Computed values

Compound	Symmetry	System	Functional	Result
CaAl$_3$GaO$_7$	C2/c	disordered solid solution	r²SCAN	mean nearest neighbour distances (Al–O) 1.77 Å; mean nearest neighbour distances (Ga–O) 1.84 Å
Zn$_{0.75}$Mg$_{0.25}$GeAs$_2$	I$\bar{4}$2d	disordered solid solution	r²SCAN	mean nearest neighbour distances (Zn–As) 2.46 Å; mean nearest neighbour distances (Mg–As) 2.57 Å
Ni$_3$Si$_{0.75}$Fe$_{0.25}$	Pm$\bar{3}$m	disordered solid solution	r²SCAN	mean nearest neighbour distances (Ni–Si) 2.46 Å; mean nearest neighbour distances (Ni–Fe) 2.47 Å
Ti5Ge2.25Ga0.75	P63/mcm	random alloy	r²SCAN	mean nearest neighbour distances (Ti–Ge) 2.69 Å; mean nearest neighbour distances (Ti–Ga) 2.70 Å; mean nearest neighbour distances (Ge–Ge) 3.11 Å; mean nearest neighbour distances (Ge–Ga) 3.07 Å; mean nearest neighbour distances (Ga–Ga) 3.06 Å